Within r2SCAN+rVV10, BaZnOTe [P3m1] is found to have an elastic constant (C11) of 97.1 GPa, an elastic constant (C12) of 45.4 GPa, an elastic constant (C13) of 31.7 GPa, an elastic constant (C33) of 57.6 GPa, an elastic constant (C44) of 22.5 GPa and an elastic constant (C14) of -11.6 GPa.
the Lu-Mn-Sn compound LuMn₆Sn₆ [P6/mmm] was studied in DFT (r2SCAN), where its elastic constant (C11) equals 123 GPa, its elastic constant (C12) equals 22.6 GPa, its elastic constant (C13) equals 33.6 GPa, its elastic constant (C33) equals 172 GPa and its elastic constant (C44) equals 45.6 GPa.
Hf3Zr6O [Cmc21] was studied in DFT (r2SCAN), where its elastic constant (C44) equals 56.1 GPa, its elastic constant (C55) equals 57.3 GPa and its elastic constant (C66) equals 55.8 GPa.
Within r2SCAN+rVV10, C₁₆H₁₈S₂ [P1̄] is found to have an elastic constant (C11) of 16.0 GPa, an elastic constant (C12) of 8.3 GPa, an elastic constant (C13) of 6.8 GPa, an elastic constant (C22) of 18.5 GPa, an elastic constant (C23) of 8.0 GPa and an elastic constant (C33) of 37.9 GPa.
Within r2SCAN+rVV10, AsSF [P2₁/m] is found to have an elastic constant (C44) of 18.0 GPa, an elastic constant (C55) of 10.0 GPa, an elastic constant (C66) of 6.9 GPa, an elastic constant (C15) of -2.4 GPa, an elastic constant (C25) of -1.5 GPa and an elastic constant (C35) of -3.8 GPa.
Within DFT (r2SCAN), orthorhombic YbAlO₃ is found to have an elastic constant (C44) of 148 GPa, an elastic constant (C55) of 107 GPa and an elastic constant (C66) of 170 GPa.
palladium gold boride (Pd₄AuB) [C2/c] was studied in DFT (r2SCAN), where its elastic constant (C46) equals 2.2 GPa.
the La-Ni-Bi compound LaNiBi [F4̄3m] was studied in DFT (r2SCAN), where its elastic constant (C11) equals 173 GPa, its elastic constant (C12) equals 28.5 GPa and its elastic constant (C44) equals 26.6 GPa.
cobalt ruthenium aluminum silicide (CoRuAlSi) [Pmmm] was studied in DFT (r2SCAN), where its elastic constant (C44) equals 142 GPa, its elastic constant (C55) equals 136 GPa and its elastic constant (C66) equals 144 GPa.
Within DFT (r2SCAN), Ti4NiZn5 [P4/mmm] is found to have an elastic constant (C11) of 187 GPa, an elastic constant (C12) of 68.1 GPa, an elastic constant (C13) of 109 GPa, an elastic constant (C33) of 154 GPa, an elastic constant (C44) of 113 GPa and an elastic constant (C66) of 60.5 GPa.
YCo3Cu2 [P6/mmm] was studied in DFT (r2SCAN), where its elastic constant (C11) equals 215 GPa, its elastic constant (C12) equals 99.7 GPa, its elastic constant (C13) equals 79.4 GPa, its elastic constant (C33) equals 203 GPa and its elastic constant (C44) equals 49.7 GPa.
Within DFT (r2SCAN), the Th-Fe compound ThFe₅ [P6/mmm] is found to have an elastic constant (C11) of 180 GPa, an elastic constant (C12) of 91.2 GPa, an elastic constant (C13) of 91.3 GPa, an elastic constant (C33) of 271 GPa and an elastic constant (C44) of 67.9 GPa.
Within DFT (r2SCAN), the In-Sn compound In₅Sn [C2/m] is found to have an elastic constant (C46) of 1.4 GPa.
the Ba-Al-Bi compound Ba₃Al₂Bi₄ [C2/c] was studied in r2SCAN+rVV10, where its elastic constant (C11) equals 58.3 GPa, its elastic constant (C12) equals 16.1 GPa, its elastic constant (C13) equals 22.5 GPa, its elastic constant (C22) equals 75.5 GPa, its elastic constant (C23) equals 15.2 GPa and its elastic constant (C33) equals 49.0 GPa.
AgCoPO₄ [P1̄] was studied in r2SCAN+U, where its elastic constant (C45) equals -4.1 GPa, its elastic constant (C46) equals -2.4 GPa and its elastic constant (C56) equals 3.7 GPa.
AgBi₂TeS₃ [R3̄m] was studied in r2SCAN+rVV10, where its elastic constant (C11) equals 86.2 GPa, its elastic constant (C12) equals 55.1 GPa, its elastic constant (C13) equals 39.6 GPa, its elastic constant (C33) equals 65.2 GPa, its elastic constant (C44) equals 8.8 GPa and its elastic constant (C14) equals 3.6 GPa.
Within DFT (r2SCAN), La2Rh3PtP4 [P-4m2] is found to have an elastic constant (C11) of 244 GPa, an elastic constant (C12) of 102 GPa, an elastic constant (C13) of 123 GPa, an elastic constant (C33) of 241 GPa, an elastic constant (C44) of 85.7 GPa and an elastic constant (C66) of 37.8 GPa.
Within DFT (r2SCAN), Sc₆PTe₅ [C2/m] is found to have an elastic constant (C46) of 7.8 GPa.
Within DFT (r2SCAN), the Ca-Sc compound CaSc₅ [Cm] is found to have an elastic constant (C11) of 81.4 GPa, an elastic constant (C12) of 23.2 GPa, an elastic constant (C13) of 27.3 GPa, an elastic constant (C22) of 91.6 GPa, an elastic constant (C23) of 28.3 GPa and an elastic constant (C33) of 86.2 GPa.
Within r2SCAN+U, bismuth nickel oxide (BiNiO₃) [P1̄] is found to have an elastic constant (C45) of -5.1 GPa, an elastic constant (C46) of -3.6 GPa and an elastic constant (C56) of 0.0 GPa.
Within r2SCAN+rVV10, La4GeTe2Se [P2/m] is found to have an elastic constant (C44) of 53.1 GPa, an elastic constant (C55) of 52.3 GPa, an elastic constant (C66) of 37.1 GPa, an elastic constant (C15) of -22.8 GPa, an elastic constant (C25) of 22.8 GPa and an elastic constant (C35) of 0.3 GPa.
Within r2SCAN+rVV10, NH₄InCl₄ [I4₁/a] is found to have an elastic constant (C16) of -3.7 GPa.
Within DFT (r2SCAN), ruthenium aluminum silicide (Ru₃AlSi₂) [P4/mmm] is found to have an elastic constant (C11) of 510 GPa, an elastic constant (C12) of 142 GPa, an elastic constant (C13) of 139 GPa, an elastic constant (C33) of 478 GPa, an elastic constant (C44) of 82.0 GPa and an elastic constant (C66) of 109 GPa.
vanadium manganese silicide (V₅MnSi₂) [P4̄m2] was studied in DFT (r2SCAN), where its elastic constant (C11) equals 331 GPa, its elastic constant (C12) equals 102 GPa, its elastic constant (C13) equals 78.5 GPa, its elastic constant (C33) equals 416 GPa, its elastic constant (C44) equals 117 GPa and its elastic constant (C66) equals 124 GPa.
Within DFT (r2SCAN), Ba4Mg3Au [P4/mmm] is found to have an elastic constant (C11) of 31.8 GPa, an elastic constant (C12) of 12.8 GPa, an elastic constant (C13) of 16.0 GPa, an elastic constant (C33) of 27.5 GPa, an elastic constant (C44) of 13.3 GPa and an elastic constant (C66) of 15.7 GPa.
BaCa(BO₃)F [Cm] was studied in DFT (r2SCAN), where its elastic constant (C46) equals 1.2 GPa.
MnRuRh4 [P4/mmm] was studied in DFT (r2SCAN), where its elastic constant (C11) equals 483 GPa, its elastic constant (C12) equals 90.0 GPa, its elastic constant (C13) equals 169 GPa, its elastic constant (C33) equals 369 GPa, its elastic constant (C44) equals 179 GPa and its elastic constant (C66) equals 113 GPa.
yttrium silicide (Y₃Si₅) [Fdd2] was studied in DFT (r2SCAN), where its elastic constant (C11) equals 184 GPa, its elastic constant (C12) equals 32.2 GPa, its elastic constant (C13) equals 44.2 GPa, its elastic constant (C22) equals 183 GPa, its elastic constant (C23) equals 48.9 GPa and its elastic constant (C33) equals 170 GPa.
GaSbO₃ [R3̄] was studied in r2SCAN+rVV10, where its elastic constant (C15) equals -4.3 GPa.
CaMn3Sn4O12 [Im-3] was studied in r2SCAN+U, where its elastic constant (C11) equals 320 GPa, its elastic constant (C12) equals 119 GPa and its elastic constant (C44) equals 81.3 GPa.
Cs5PuO6 [C2/m] was studied in DFT (r2SCAN), where its elastic constant (C44) equals 10.9 GPa, its elastic constant (C55) equals 20.5 GPa, its elastic constant (C66) equals 13.5 GPa, its elastic constant (C15) equals 8.3 GPa, its elastic constant (C25) equals -4.2 GPa and its elastic constant (C35) equals 2.5 GPa.
Within DFT (r2SCAN), SrPb₂Br₆·5H₂O [C2/c] is found to have an elastic constant (C46) of -0.7 GPa.